When tetragonal La₂Ir₃PtAs₄ in P4̄m2 is calculated with r²SCAN, the net spin moment is 0.00 μB per atom.
When a Cr_Cd center in orthorhombic ordered CdTe₀.₂₅Se₀.₇₅ in Pmm2 (Wyck. 2h, x/a = 0.5, y/b = 0.26, z/c = 0.54) is calculated with HSE, the E(+/0) - E_VBM is 0.12 eV and the E_CBM - E(+/0) is 1.16 eV.
We ran r²SCAN+rVV10 on orthorhombic Sc₂GaP in Cmcm and found that its net spin moment is 0.00 μB per atom.
When Ag2F5 in P-1 (at 300 K) is calculated with r²SCAN, the size of cubic forces relative to harmonic forces in per cent for classical thermal motion is 21, the percentage of the inverse lifetime of heat-carrying phonons due to four-phonon collisions is 21 and the 100 × κC/(κP + κC) is 43.